Computed values

BaHgSe2 (Pmc21, No. 26), La incorporated on the Ba sublattice, Wyck. 2a, frac. coords. 0 0.1 0, most defect-favoring growth limit by r2SCAN+rVV10 with HSE06 band edges (remark: further charges may be stable) => ΔEf(q = +1) with the Fermi energy at the VBM -1.07 eV, ΔEf(q = 0) with the Fermi energy at the VBM 0.47 eV
As3Cu6Sr2 (P-62m, No. 189) by r2SCAN => interband imaginary permittivity ε″ at 3 eV 9.8, interband imaginary permittivity ε″ at 5 eV 6.0
Ca2Cr3O8 (P-1, No. 2) by r2SCAN+U => cell volume per atom 11.7 A^3/atom
SrLa3Ni (Pm-3m) by r2SCAN => principal component of the electric field gradient at the strontium site 0.00 ×10²¹ V/m², principal component of the electric field gradient at the lanthanum site -8.96 ×10²¹ V/m², La quadrupolar asymmetry parameter ηQ 0.00, abs(CQ) for La 44.6 MHz, highest La NQR frequency 9.57 MHz, principal component of the electric field gradient at the nickel site 0.00 ×10²¹ V/m²
NiRh9V2 (P4/mmm, No. 123) by r2SCAN => DOS at EF 0.89 per eV per atom
a-HfO2-ZrO2-Al2O3 (molar ratio 88.7:8.2:3.1) by r2SCAN+rVV10 (remark: a learned potential made the glass) => mass per unit volume 9.047 g/cm3, E 153.471 GPa, mean coordination of the cations 6.411, mean bond length 2.096 Å, formation energy -3.700 eV atom⁻¹
CoPaRbS3 (Cmcm, No. 63) by r2SCAN => principal component of the electric field gradient at the rubidium site -3.27 ×10²¹ V/m², Rb quadrupolar asymmetry parameter ηQ 0.96, abs(CQ) for Rb 10.5 MHz, highest Rb NQR frequency 6.03 MHz, principal component of the electric field gradient at the cobalt site 6.28 ×10²¹ V/m², Co quadrupolar asymmetry parameter ηQ 0.49
HfIrOsSc (F-43m, No. 216) by r2SCAN => net magnetic moment μ 0.00 Bohr magnetons per atom
In(001)/NbAs(001) interface by r2SCAN+rVV10 => shortest interatomic distance across the interface 2.90 Å
bulk 2H-Se2W, Si_i migration, q = +2 by HSE06 => migration energy barrier Em parallel to the (0 0 1) plane 1.13 eV
AlSr2Te5Y (Cmc21, No. 36), Mg incorporated on the Al sublattice by r2SCAN+rVV10 with HSE06 band edges => number of unpaired electrons in the +1 charge state 0.00, number of unpaired electrons in the 0 charge state 1, number of unpaired electrons in the -1 charge state 0.00
Ca4CoO14Si4Zn (P-4, No. 81) by r2SCAN+U => elastic constant C11 153 GPa, elastic constant C12 94.3 GPa, elastic constant C13 57.1 GPa, elastic constant C33 163 GPa, elastic constant C44 25.2 GPa, elastic constant C66 58.2 GPa
AgCs2CuF6 (I4/mmm, No. 139) by r2SCAN => Cu–F nearest-neighbor distance 1.94 Å, Ag–F nearest-neighbor distance 2.38 Å, Cs–F nearest-neighbor distance 3.07 Å
ScTe2Y (R-3m, No. 166) by r2SCAN+rVV10 => average interband ε₂ between 800 and 2500 nm 5.7
Ti2RhPtGa2 (P-6m2) by LDA => near-Fermi-level density of states (DOS, window half-width ≈ 0.2 eV) 0.611 states/eV per atom
Sn5AsTe4 (I4/mmm) by r2SCAN+rVV10 => Sn 5s orbital occupancy per atom 1.8, tin 5s band centre (filled states only, Fermi level at zero) -6.26 eV, Sn 5p orbital occupancy per atom 2.0, As 4s orbital occupancy per atom 1.7, arsenic 4s band centre (filled states only, Fermi level at zero) -10.38 eV, As 4p orbital occupancy per atom 3.6